Calculated properties

Compound & Space group & Theory & Remark & Ratio of bulk modulus to shear modulus & Longitudinal speed of sound [km s⁻¹] & Transverse sound velocity [km s⁻¹] & Mean acoustic wave velocity [km s⁻¹] & T_D [K] & Theoretical minimum κ_L [W/(m·K)] \\
\hline
Ba4IrO6 & R-3c & DFT-r2SCAN & - & 2.31 & 4.37 & 2.29 & 2.56 & 294 & 0.74 \\
SrYGa2 & P4/mmm & DFT-r2SCAN & metallic, and in good metals electrons carry most of the heat & 1.78 & 4.02 & 2.28 & 2.54 & 256 & 0.55 \\
YScRh4Ga2 & P4/mmm & DFT-r2SCAN & metallic, and in good metals electrons carry most of the heat & 2.36 & 5.33 & 2.77 & 3.10 & 369 & 0.97 \\
Y2Rh3In & P-3m1 & DFT-r2SCAN & metallic, and in good metals electrons carry most of the heat & 2.82 & 4.64 & 2.28 & 2.56 & 287 & 0.73 \\